Simulation summary

compound, space group, system, experiment, functional, remark, result
orthorhombic strontium stannate, #62, -, optical gap 4.06 eV (perovskite), G0W0 with spin-orbit coupling, -, computed band gap E_g 4.09 eV
V4TiCoO12, #5, -, -, r2SCAN+U and HSE06, -, highest longitudinal piezoelectric constant e 0.76 C/m2; longitudinal d_max 8.4 pC/N; maximum shear piezoelectric coefficient d 24.8 pC/N; largest longitudinal open-circuit electric field per unit uniaxial stress 41.6 mV m/N; highest electromechanical coupling constant K² (thickness mode) 1.6 %; maximum squared thickness-shear coupling factor 2.5 %
Rb3KCu2F9, P-3m1, -, -, DFT-r2SCAN, -, average Bader charge of Rb 0.91 e; average Bader charge of K 0.88 e; average Bader charge of Cu 1.58 e; average Bader charge of F -0.75 e
PtNi9Ti2, #123, -, -, DFT-r2SCAN, -, "plasma frequency 3.38 eV; v_F,rms 2.47 ×10⁵ m/s; ρ_0 × λ 13.4 ×10⁻¹⁶ Ω m²; lowest Drude plasma frequency 1.81 eV; largest principal plasma frequency 3.94 eV; resistivity–mean free path product along the best axis 10.1 ×10⁻¹⁶ Ω m²"
OsRuReB6, #40, -, -, DFT-HSE06, -, total magnetic moment per atom 0.00 Bohr magnetons per atom
tetragonal PbClF(001) on trigonal Ge2As2Te5(0001), -, -, -, r2SCAN+rVV10 with HSE06 band edges, -, valence band step from Ge2As2Te5 to PbClF -3.25 eV
Ir2Ni2W, #12, -, -, DFT-r2SCAN, -, unscreened Drude plasma energy 4.49 eV; lowest bare plasma energy over all polarisations 4.08 eV; α_s (opaque sample) 36 %; light transmittance τ_v of a 10 nm layer 13 %; width of the hyperbolic frequency range 0.00 eV; absorptive part ε_2 of the interband dielectric function averaged from 800 to 2500 nm 51
Ru2Pt2GeSi3, #6, -, -, MACE-MPA-0 (machine-learned potential), without LO-TO splitting, highest Γ-point phonon frequency 365 cm⁻¹
SnPbBa, #186, -, -, r2SCAN+rVV10, without spin-orbit coupling, computed band gap E_g 0.16 eV
cobalt phosphosulfide (CoPS), #61, electrons as charge carriers, -, r2SCAN + spin-orbit coupling, "The undoped crystal's own electrons and holes change the coefficient by 10 μV/K or more up to 10¹⁸ per cm³ at 900 K, and the second set's often at heavier doping and lower temperature too. Those values hang on the gap, and on giving electrons and holes the same relaxation time. r2SCAN usually makes a gap too narrow. HSE06 gives these bands a gap of 1.88 eV", Seebeck coefficient α for a doping density of 1e+18/cm³ at 300 K -613 μV/K; Seebeck coefficient α for a doping density of 1e+19/cm³ at 300 K -416 μV/K; Seebeck coefficient α for a doping density of 1e+20/cm³ at 300 K -228 μV/K; Seebeck coefficient α for a doping density of 1e+21/cm³ at 300 K -111 μV/K
IrMoTi3 (0 0 1) surface, #63, 6.6 Å slab, -, r2SCAN+SOC, -, workfunction 4.54 eV
AgRh5Ba12, #12, -, -, r2SCAN+rVV10, -, electron occupation of the 5p subshell per barium atom 6.0; centroid of the occupied Ba 5p PDOS (E_F = 0) -13.78 eV; electron occupation of the 4d subshell per rhodium atom 9.1; centroid of the occupied Rh 4d PDOS (E_F = 0) -1.53 eV; electron occupation of the 4d subshell per silver atom 9.9; centroid of the occupied Ag 4d PDOS (E_F = 0) -5.11 eV